Computed values

r²SCAN+U gives the MnNa2O8S2(11-1) surface (space group C2/c, no. 15) (terminated by Na over O, O and SO2, from the bulk band edges) a surface ionization energy of 5.83 eV. HSE06 gives the (100) surface of LaMoO4 (space group Cmcm) (ending in LaMoO4 over LaMoO4, from the bulk band edges) a surface ionization energy of 4.95 eV. r²SCAN gives the AlBCu2Se4(102) surface (space group I-4, no. 82) (terminated by Se over Cu2AlBSe2, from the bulk band edges) a surface ionization energy of 5.31 eV. r²SCAN gives the CdSe3Zn2(10-10) surface (space group P31m, no. 157) (t_film = 12.2 Å) a surface ionization energy of 5.94 eV.